Computed values

- BaAu2SnSi [#129]: DFT-r2SCAN energy above hull 21 meV/atom, cohesive energy 3.93 eV/atom, states at Fermi level 0.39 per eV per atom, unenhanced Sommerfeld coefficient 4.55 mJ/(mol K²), density 9.54 g/cm³, formation energy with spin-orbit coupling -0.581 eV/atom
- Y2RhSi2 [#127]: DFT-r2SCAN energy above hull 62 meV/atom, cohesive energy 5.58 eV/atom, states at Fermi level 0.47 per eV per atom, unenhanced Sommerfeld coefficient 5.55 mJ/(mol K²), density 5.85 g/cm³